When trigonal SrGaGeH (P3m1) is calculated with PET-OMAD-S (machine-learned potential), the volume of the unit cell is 74.19 Å³ and the number of formula units Z is 1.

When trigonal Ge₃SeS₂ (P3m1) is calculated with r2SCAN meta-GGA, the volume of the unit cell is 133.9 Å³, the number of formula units Z is 1 and the volume per atom is 22.31 Å³.

We ran r2SCAN meta-GGA on monoclinic strontium calcium germanide (SrCa₃Ge₄) (Cm) and found that its volume of the unit cell is 411.4 Å³, its number of formula units Z is 2 and its volume per atom is 25.71 Å³.

When tetragonal Sr₂NiO₃Br (P4/nmm) is calculated with HSE06 hybrid DFT, the volume of the unit cell is 241.0 Å³ and the number of atoms in the cell is 14.

When Cr3Si-type Mo₃Pt is calculated with HSE06 hybrid DFT, the volume of the unit cell is 121.8 Å³ and the number of atoms in the cell is 8.

We ran DFT (PBE) on tetragonal CsLu₄In₅ intermetallic (P4/mmm) and found that its volume of the unit cell is 286.6 Å³ and its number of atoms in the cell is 10.

We ran r2SCAN+rVV10 on layered perovskite potassium tetrafluoronickelate and found that its volume of the unit cell (Z = 2) is 205.1 Å³ and its volume per atom is 14.65 Å³.

When tetragonal HfTiMoPd intermetallic (P4mm) is calculated with r2SCAN meta-GGA, the volume of the unit cell (Z = 1) is 67.49 Å³ and the volume per atom is 16.87 Å³.

When rhombohedral Hg₃ZnS₃Te (R3m) is calculated with r2SCAN+D3(BJ)-ATM, the volume of the unit cell (hexagonal axes) is 626.2 Å³ and the number of formula units Z is 3.

When L10 AuCu is calculated with DFT (PBE), the volume of the unit cell is 30.00 Å³ and the number of atoms in the cell is 2.

When tetragonal CrRu₂Zn₂ intermetallic (I4/mmm) is calculated with r2SCAN meta-GGA, the volume of the unit cell is 131.5 Å³, the number of formula units Z is 2 and the volume per atom is 13.15 Å³.

We ran DFT (PBE) on tetragonal copper zinc oxide (CuZnO₂) (P4̄m2) and found that its volume of the unit cell is 48.44 Å³ and its number of formula units Z is 1.